Simulation summary

When Au$_2$MgS$_4$ [I4$_1$/a] is calculated with r²SCAN (remark: doubtful), the one-third of the trace of the high-frequency dielectric tensor is 10.96 and the n$_∞$ (orientational average) is 3.310. When Zn$_2$SrO$_3$ [Immm] is calculated with GGA-PBEsol (remark: doubtful), the one-third of the trace of the high-frequency dielectric tensor is 4.649 and the n$_∞$ (orientational average) is 2.156. When Sc$_3$LuS$_4$F$_4$ [I4mm] (+2.25% biaxial strain in (110), no Poisson relaxation) is calculated with GGA-PBEsol (remark: doubtful), the one-third of the trace of the high-frequency dielectric tensor is 7.981 and the n$_∞$ (orientational average) is 2.825. When SnGaAgO$_4$ [I-4] is calculated with r²SCAN (remark: doubtful), the one-third of the trace of the high-frequency dielectric tensor is 3.796 and the n$_∞$ (orientational average) is 1.948.